Computed values

Calculations on TiCrB4 in P6/mmm, #191 with r²SCAN yield a total spin moment per formula unit of 2.00 μB.
With r²SCAN, we obtain for Sr10InRu4O20 in I4/m, #87 a total magnetic moment of 9.00 μB/formula unit.
With r²SCAN, we obtain for wurtzite CdO a total magnetic moment of 0.00 μB per formula unit.
With DFT-LDA, we obtain for HfTa2VO8 in C222, #21 (remark: another spin order may be lower) a magnetic moment of 2.61 μB per formula unit.
With HSEsol, we obtain for Mg5Cd24SnSe30 in P1, #1 a net magnetic moment of 0.00 μB per formula unit.
With r2SCAN+rVV10, we obtain for GeTaSe4 in P21 a net moment of 0.00 μB/formula unit.
With r2SCAN+rVV10, we obtain for TaHSe2 in R3m, #160 a magnetic moment per formula unit of 0.00 μB.
Calculations on LuPt2Al2 in I4/mmm, #139 with r²SCAN yield a magnetic moment of 0.00 μB/formula unit.
Calculations on Pd3P4S2 in P2_1/c, #14 with r2SCAN+rVV10 yield a magnetic moment of 0.00 μB/formula unit.
Calculations on ThIrSn in P-62m, #189 with r²SCAN yield a total magnetic moment of 0.00 μB/formula unit.
With r²SCAN, we obtain for YPtSi in Pnma, #62 a magnetic moment of 0.00 μB per formula unit.
Calculations on Heusler Ni2VGa with vdW-DF-cx yield a total magnetic moment of 0.00 μB per formula unit.